Simulation summary

Formula & Symmetry & Theory & Result \\
\hline
HgCaK2Sb2 & Ibam & r2SCAN+rVV10 & conventional cell volume 828.0 Å³; number of atoms in the cell 24 \\
HgCu2SiS4 & I-42m & GAM & unit cell volume (16 atoms) 329.5 Å³; volume per atom 20.59 Å³ \\
SnIr & Cmcm & BEEF-vdW & cell volume V (8 atoms) 161.8 Å³; volume per atom 20.22 Å³ \\
cubic HgCsCl3 & - & r2SCAN+rVV10 & cell volume V (Z = 1) 147.3 Å³ \\